{"compound": "InMn2CuTe4", "space_group": "I-42m", "method": "DFT-r2SCAN", "largest altermagnetic splitting [eV]": 0.20, "lead of the best altermagnetic order over the best other [meV per magnetic atom]": 5.0}
{"compound": "TiMn2O2F4", "space_group": "P4_2nm", "method": "r²SCAN+U", "largest altermagnetic splitting [eV]": 0.26, "mean altermagnetic splitting [eV]": 0.054, "lead of the best altermagnetic order over the best other [meV per magnetic atom]": 0.1}
{"compound": "CrRbICl2", "space_group": "P4_2/mcm", "method": "r²SCAN+U", "largest altermagnetic splitting [eV]": 0.55, "mean altermagnetic splitting [eV]": 0.140, "lead of the best altermagnetic order over the best other [meV per magnetic atom]": 10.7}
{"compound": "NiFeO(AsO4)", "space_group": "C2/c", "method": "r²SCAN+U", "largest altermagnetic splitting [eV]": 0.45, "mean altermagnetic splitting [eV]": 0.101, "lead of the best altermagnetic order over the best other [meV per magnetic atom]": 11.7}
{"compound": "Mn3MgTe4", "space_group": "Fdd2", "method": "r²SCAN+rVV10", "largest altermagnetic splitting [eV]": 0.58, "mean altermagnetic splitting [eV]": 0.136}
{"compound": "MnGeO4", "space_group": "I41md", "method": "DFT-r2SCAN", "largest altermagnetic splitting [eV]": 0.38, "mean altermagnetic splitting [eV]": 0.079, "lead of the best altermagnetic order over the best other [meV per magnetic atom]": 0.0}
{"compound": "CsMgMn3As3", "space_group": "Pma2", "method": "r²SCAN+rVV10", "largest altermagnetic splitting [eV]": 0.28, "mean altermagnetic splitting [eV]": 0.051, "lead of the best altermagnetic order over the best other [meV per magnetic atom]": 0.4}
{"compound": "sodium manganese dioxide", "space_group": "C2/c", "method": "DFT-r2SCAN", "largest altermagnetic splitting [eV]": 0.27, "mean altermagnetic splitting [eV]": 0.104, "lead of the best altermagnetic order over the best other [meV per magnetic atom]": 0.1}
{"compound": "NaMn2SbTe", "space_group": "I4mm", "method": "DFT-r2SCAN", "largest altermagnetic splitting [eV]": 0.44, "mean altermagnetic splitting [eV]": 0.200, "lead of the best altermagnetic order over the best other [meV per magnetic atom]": 3.2}
{"compound": "Mn2CaBr6", "space_group": "Pnnm", "method": "r²SCAN+U+rVV10", "largest altermagnetic splitting [eV]": 0.19, "mean altermagnetic splitting [eV]": 0.036, "lead of the best altermagnetic order over the best other [meV per magnetic atom]": 1.2}
{"compound": "Cs2ZnCo2Se4", "space_group": "P42/nnm", "method": "r²SCAN+rVV10", "largest altermagnetic splitting [eV]": 0.47, "mean altermagnetic splitting [eV]": 0.069, "lead of the best altermagnetic order over the best other [meV per magnetic atom]": 0.0}
{"compound": "Cu4Cs2ClF11", "space_group": "P2_1", "method": "DFT-r2SCAN", "largest altermagnetic splitting [eV]": 0.13, "mean altermagnetic splitting [eV]": 0.014, "lead of the best altermagnetic order over the best other [meV per magnetic atom]": 4.8}